Calculated properties

| crystal | symmetry | functional | result |
|---|---|---|---|
| Zr-V-Sn compound ZrV₆Sn₆ | P6/mmm | r²SCAN | unit cell volume 237.5 Å³; number of atoms in the cell 13 |
| Sr-Co-Ga compound Sr₂CoGa₃ | P6₃/mmc | r²SCAN | unit cell volume (Z = 2) 261.2 Å³; volume per atom 21.77 Å³ |
| Cs3H(SH)2 | P4/mmm | r²SCAN+rVV10 | conventional cell volume (Z = 1) 211.5 Å³ |
| rubidium lanthanum sulfide RbLaS₂ | R3̄m | MACE-MPA-0 (machine-learned potential) | cell volume V (hexagonal axes, 12 atoms) 375.7 Å³ |